Computed values

crystal & symmetry & case & method & net magnetic moment [μB/atom] & experiment \\
\hline
Ti$_4$BeN$_2$ & Cmcm & - & DFT (r2SCAN) & 0.00 & - \\
BaCaSn & Pnma & - & r2SCAN+rVV10 & 0.00 & - \\
PuNi$_5$ & P6/mmm & +0.5% biaxial strain parallel to (0001) & DFT (r2SCAN) & 1.06 & - \\
Ba2SrF8 & C2/m & - & DFT (r2SCAN) & 0.00 & - \\
MnPt3Al2 & Imma & - & DFT (r2SCAN) & 0.00 & - \\
MoMnCu$_6$ & P-6m2 & using the MoMnCo$_6$ cell parameters & N12 & 0.45 & - \\
Heusler MnCo$_2$Si & Fm-3m & - & hybrid DFT (HSE06) & 1.26 & saturation moment per atom 1.25 μB (L2_1 Heusler) \\
PbEuBr4 & R-3m & - & r2SCAN+rVV10 & 1.17 & - \\
cobalt difluoride & P4$_2$/mnm & - & hybrid DFT (HSE06) & 0.00 & - \\
Fe$_3$Co$_2$Ni & P4mm & (110) slab, 3.5 Å thick film & DFT (PBEsol) & 2.17 & - \\
La$_2$FeRuSi$_4$ & Amm2 & - & DFT (r2SCAN) & 0.00 & - \\
TiPt$_2$ & - & film with its surfaces parallel to the (010) planes, thickness ≈ 8 Å, Ag substituted for the outermost Pt & hybrid DFT (HSE06) & 0.42 & - \\